First-principles data

Q: What does r²SCAN+rVV10 give for Y$_{2}$LaSe$_{3}$ in No. 164 (remark: metallic, and in good metals electrons carry most of the heat)?
A: The bulk-to-shear modulus ratio is 2.27, the longitudinal sound velocity is 4.63 km/s, the transverse wave speed c$_{T}$ is 2.44 km/s, the average sound velocity is 2.72 km/s, the Debye temperature T$_{D}$ is 277 K and the κ$_{min}$ is 0.62 W/m·K.

Q: What does r²SCAN+rVV10 give for TaNbSe4 in C2/m?
A: The E$_{form}$ is -0.9 eV per atom.

Q: What does r2SCAN give for FeMn$_{3}$Ti$_{4}$ in No. 229?
A: The shear elastic modulus is 52 GPa and the Young's modulus is 122 GPa.

Task: estimate the r2SCAN result for ZnRh$_{6}$Mn$_{5}$ in No. 71.
Answer: net magnetization 0.0 μB per atom

Q: What does PBEsol give for LaAuSb2 in P4/nmm?
A: The shear elastic modulus is 34 GPa and the Young's modulus is 88 GPa.

Task: estimate the r²SCAN+rVV10 result for InBiNa$_{2}$Cl$_{6}$ in No. 146.
Answer: ΔE(VB1–VB2) 1.08 eV

Task: estimate the PBE result for thulium phosphate in No. 141 (remark: 4f levels left out).
Answer: calculated VBM–CBM gap 6.0 eV

Task: estimate the r2SCAN result for the (0001) surface of Nb2C in P-3m1 (ending in Nb over C).
Answer: specific surface energy 2.6 J m⁻²